According to r²SCAN+rVV10, Ge2SiP4 (space group Pnnm, no. 58) has a total magnetic moment of 0.00 μB per formula unit.

According to r²SCAN, Mo3Ge2N2 (space group P-6m2, no. 187) has a total spin moment per formula unit of 0.00 μB.

At the r²SCAN level, Cu6Ti2CrF18 (space group P-3m1, no. 164) (remark: another spin order may be lower) shows a total magnetic moment per formula unit of 4.00 μB.

According to r²SCAN, WRu3 (space group Pmm2) has a magnetic moment of 0.00 μB/formula unit.

At the r²SCAN+rVV10 level, K3Ce2HgS6 (space group C2/m, no. 12) shows a magnetic moment of 0.00 μB per formula unit.

At the r²SCAN level, CrV4S8 (space group P6_3/mmc, no. 194) shows a magnetic moment per formula unit of 0.00 μB.

At the r²SCAN level, ZrCoCu (space group Cmcm, no. 63) shows a total spin moment of 0.00 μB/formula unit.

According to r²SCAN, Y3Sc3IrTe2 (space group P-62m) has a magnetic moment of 1.15 μB/formula unit.

At the r²SCAN level, CsCrBi2Sb (space group Pm, no. 6) shows a magnetic moment per formula unit of 0.00 μB.

At the r²SCAN level, Nb2Se (space group P4/nmm) shows a magnetic moment of 0.00 μB per formula unit.

According to GGA-PBE, Co3PdNi3 (space group R3, no. 146) (remark: another spin order may be lower) has a magnetic moment of 7.32 μB/formula unit.

At the r²SCAN+rVV10 level, CuGeAsTe (space group Pca2_1, no. 29) shows a magnetic moment per formula unit of 0.00 μB.

At the r²SCAN+rVV10 level, MgSb2 (space group Immm, no. 71) shows a magnetic moment of 0.00 μB/formula unit.

According to MVS, Mn4Al3Ga9 (space group P2/m, no. 10) (remark: another spin order may be lower) has a net moment of 4.02 μB/formula unit.

At the r²SCAN level, CuHg2InS4 (space group Pmn21) shows a magnetic moment of 0.00 μB/formula unit.

At the PBE+U level, cupric ferrite (CuFe2O4) (space group Fd-3m, no. 227) shows a net magnetic moment of 9.00 μB/formula unit.

According to r²SCAN, Rh5AgZn6 (space group Immm, no. 71) has a net moment per formula unit of 0.00 μB.

At the r²SCAN level, Ca2CrReO6 (space group P2_1/c, no. 14) shows a total magnetic moment per formula unit of 1.0 μB.

At the PBE+U level, Na2B2MnO6 (space group R-3, no. 148) (remark: another spin order may be lower) shows a net moment of 3.00 μB per formula unit.

According to r²SCAN, Mn5P2Te2 (space group P-3m1, no. 164) has a net magnetic moment of 0.00 μB per formula unit.

At the r²SCAN level, Cr2MnSi6 (space group Fmmm, no. 69) shows a net magnetic moment of 0.00 μB per formula unit.

At the r²SCAN level, Ba(O2)3 (space group C2/c, no. 15) shows a total spin moment of 4.00 μB per formula unit.

According to r²SCAN, Ba3CaNd8Pd4O20 (space group I4, no. 79) (remark: 4f moments left out) has a magnetic moment of 0.00 μB per formula unit.

At the GGA-PBE level, trirutile cobalt(II) tantalate shows a magnetic moment per formula unit of 0.00 μB.